Calculated properties

Ta3NbSi4 in Pmmm, orthorhombic was studied in DFT-PBE, where its volume of the unit cell equals 126.7 Å³, its number of formula units Z equals 1 and its volume per atom equals 15.84 Å³.
Within DFT (LDA), B6P in R-3m is found to have a unit cell volume (hexagonal axes) of 355.6 Å³, a number of atoms in the cell of 42 and a volume per atom of 8.466 Å³.
CaBa in R-3m, rhombohedral was studied in MACE-MPA-0 (machine-learned potential), where its cell volume (hexagonal axes) equals 313.6 Å³ and its number of formula units Z equals 3.
Within r2SCAN+rVV10, Bi2MgSr in I4/mmm, tetragonal is found to have a unit cell volume (Z = 4) of 504.3 Å³ and a volume per atom of 31.52 Å³.
SrLaCu2P2 in P-3m1 was studied in DFT (LDA), where its volume of the conventional unit cell equals 115.5 Å³ and its number of formula units Z equals 1.
CaRh2 in Fd-3m was studied in DFT (r2SCAN), where its unit cell volume (Z = 8) equals 422.2 Å³.
AgScS2 in P-421m, tetragonal was studied in DFT-PBEsol, where its conventional cell volume (8 atoms) equals 148.2 Å³.
defect chalcopyrite Al2HgS4 was studied in DFT (r2SCAN), where its volume of the unit cell (Z = 2) equals 318.3 Å³.
Within GFN1-xTB (tight binding), Ga2PAs in Cm, monoclinic is found to have a unit cell volume of 370.8 Å³ and a number of formula units Z of 4.
Within MACE-MPA-0 (machine-learned potential), Ta4IrPdNi2Si8 in Cm (remark: doubtful: it relaxed to a cell whose proportions differ from the given one's by over 8%) is found to have a conventional cell volume of 468.4 Å³ and a number of atoms in the cell of 32.
TiHfSi4 in Amm2, orthorhombic was studied in PET-MAD-S 1.6 (machine-learned potential), where its cell volume V equals 181.5 Å³ and its number of formula units Z equals 2.
Within DFT (r2SCAN), TaW2Mo3 in I4/mmm is found to have a unit-cell volume of 384.8 Å³, a number of atoms in the cell of 24 and a volume per atom of 16.03 Å³.
Within DFT (r2SCAN), AlGa4Ir in I4/mcm, tetragonal is found to have a unit cell volume of 398.1 Å³, a number of atoms in the cell of 24 and a volume per atom of 16.59 Å³.
Ca2TiSiO6 in P4/mmm was studied in rigid-ion Morse (force field), where its unit cell volume (Z = 1) equals 105.4 Å³.
Within DFT-PBEsol, Na2CdBr2Cl2 in Cmmm is found to have a unit-cell volume (14 atoms) of 367.7 Å³.
Within r2SCAN+rVV10, In3Te in I4/mmm, tetragonal is found to have a cell volume V (16 atoms) of 456.2 Å³ and a volume per atom of 28.51 Å³.
Mg2Cd3SSe4 in R3m, rhombohedral was studied in HISS, where its conventional cell volume (hexagonal axes) equals 805.5 Å³, its number of formula units Z equals 3 and its volume per atom equals 26.85 Å³.
Ti3HfGe2 in I4mm, tetragonal was studied in DFT (LDA), where its volume of the unit cell equals 193.4 Å³ and its number of formula units Z equals 2.
Within PBEsol+D3(BJ), PbSiN2 in I-42d, tetragonal is found to have a unit cell volume of 213.6 Å³ and a number of formula units Z of 4.
Within DFT-PBEsol, GaPt3Sc4 in R-3m, rhombohedral is found to have a cell volume (hexagonal axes) of 422.3 Å³ and a number of formula units Z of 3.
BiNi4Mn4Sb3 in P-43m, cubic was studied in hybrid DFT (HSE06), where its conventional cell volume (Z = 1) equals 213.1 Å³ and its volume per atom equals 17.76 Å³.
Al3Pt3NbTi in Pmm2, orthorhombic was studied in DFT-PBEsol, where its unit-cell volume (Z = 1) equals 121.4 Å³ and its volume per atom equals 15.17 Å³.
chalcopyrite CdSnAs2 in I-42d was studied in rVV10, where its cell volume (Z = 4) equals 477.9 Å³ and its volume per atom equals 29.87 Å³.
NbWTi4Si2C8 in Pm was studied in DFT (r2SCAN), where its conventional cell volume (16 atoms) equals 199.6 Å³.